Task: estimate the hybrid DFT (HSE06) result for the zinc selenide ZnSe [R3m, No. 160].
Answer: theoretical E_g 2.4 eV
Experimentally, ZnSe (F-43m) has a band gap of 2.58 eV (298 K, direct).

Task: estimate the hybrid DFT (HSE06) result for Cu2AlBS4 [I-4, No. 82] (+0.8% equibiaxial strain in (001)).
Answer: theoretical E_g 3.0 eV

Task: estimate the hybrid DFT (HSE06) result for C11H19NO [P2_1, No. 4].
Answer: theoretical E_g 5.5 eV

Task: estimate the hybrid DFT (HSE06) result for the calcium indium phosphide CaInP [P3m1, No. 156].
Answer: theoretical E_g 0.8 eV

Task: estimate the hybrid DFT (HSE06) result for the potassium beryllium phosphide K4BeP2 [R-3m, No. 166].
Answer: theoretical E_g 1.9 eV

Q: What does an optimally tuned hybrid with spin-orbit coupling give for Li4GeS4 [Pnma] (on the r2SCAN structure)?
A: The theoretical E_g is 4.6 eV.
Measurements on it find a band gap of 4.13 eV (orthorhombic).

Q: What does DFT (r2SCAN) give for the scandium platinum aluminum sulfide Sc2PtAlS [P4/nmm, No. 129]?
A: The theoretical E_g is 0.0 eV.

Task: estimate the hybrid DFT (HSE06) result for the lithium beryllium antimonide LiBeSb [P6_3mc, No. 186].
Answer: theoretical E_g 1.3 eV

Task: estimate the DFT (PBEsol) result for ordered Nb3Al0.5Ga0.5 [Amm2, No. 38].
Answer: theoretical E_g 0.0 eV

Q: What does DFT (r2SCAN) give for a (0 0 1)-oriented surface of Nb2Al3 intermetallic [C2/m, No. 12] (14.3 Å slab)?
A: The theoretical E_g is 0.0 eV.

Q: What does DFT (r2SCAN) give for Fe4CoPdAu2 [I4/mmm]?
A: The theoretical E_g is 0.0 eV.

Task: estimate the hybrid DFT (HSE06) result for Y2PtSn2 [C2/m].
Answer: theoretical E_g 0.0 eV

Task: estimate the hybrid DFT (HSE06) result for ordered Sn0.25Ge0.75S0.75Te0.25 [Pm, No. 6].
Answer: theoretical E_g 0.8 eV

Q: What does DFT (r2SCAN) give for CoNi2Si6 [I4/mmm]?
A: The theoretical E_g is 0.0 eV.

Q: What does GW (G0W0@HSE06) give for the tin hafnium fluoride Sn2HfF8 [C2/m, No. 12] (under biaxial strain of +1.5% in the (001) plane, other dimensions fixed)?
A: The theoretical E_g is 7.0 eV.

Q: What does hybrid DFT (HSE06) give for Na5Ho4Si4O16F [I-4] (remark: 4f levels left out)?
A: The theoretical E_g is 6.7 eV.

Task: estimate the r²SCAN+U result for the rubidium potassium iron fluoride Rb2KFeF6 [Fm-3m, No. 225].
Answer: theoretical E_g 4.0 eV

Task: estimate the DD-RSH-CAM result for C2F6Hg2O6S2 [P-1, No. 2] (pressurized to 1.5 GPa).
Answer: theoretical E_g 6.7 eV

Q: What does MS0 give for RuIr2Co [Pmmm] (spins parallel)?
A: The theoretical E_g is 0.0 eV.

Task: estimate the hybrid DFT (HSE06) result for Mg3BN3 [P4/mmm, No. 123].
Answer: theoretical E_g 1.4 eV

Task: estimate the DFT-LDA result for CuNCO [Cmcm, No. 63] (pressurized to 8 GPa).
Answer: theoretical E_g 1.2 eV

Q: What does HSE06+D3 give for RaBa3(PF6)8 [Amm2, No. 38]?
A: The theoretical E_g is 9.6 eV.

Task: estimate the hybrid DFT (HSE06) result for AgAlSeS [Cc, No. 9].
Answer: theoretical E_g 2.7 eV

Task: estimate the hybrid DFT (HSE06) result for Pb3Mn2PaO9 [P-3m1].
Answer: theoretical E_g 0.6 eV

Q: What does AM05 give for Mo3Cu intermetallic [Pm-3n, No. 223] (using the Mo3Al cell parameters)?
A: The theoretical E_g is 0.0 eV.

Task: estimate the hybrid DFT (HSE06) result for CsNi(CN)2Br [I4/mmm, No. 139].
Answer: theoretical E_g 3.6 eV

Q: What does DSH give for the strontium calcium oxide SrCa2O3 [P-3m1, No. 164] (pressurized to 12 GPa)?
A: The theoretical E_g is 6.6 eV.

Task: estimate the hybrid DFT (HSE06) result for SrCaZnP2 [Cmc21].
Answer: theoretical E_g 1.6 eV

Task: estimate the r²SCAN+rVV10 result for B2 CoFe [Pm-3m, No. 221] (-2.4% equibiaxial strain in (110)).
Answer: theoretical E_g 0.0 eV
In experiments on unstrained CoFe (phase not stated), the band gap is 0 eV (metallic, no gap).

Q: What does DFT (r2SCAN) give for NiPdPtZn [I-4m2]?
A: The theoretical E_g is 0.0 eV.

Q: What does r²SCAN+rVV10 give for C13H13ClN4O6 [P-1, No. 2]?
A: The theoretical E_g is 2.5 eV.

Q: What does hybrid DFT (HSE06) give for the palladium platinum sulfide PdPtS2 [Pmmm, No. 47]?
A: The theoretical E_g is 1.0 eV.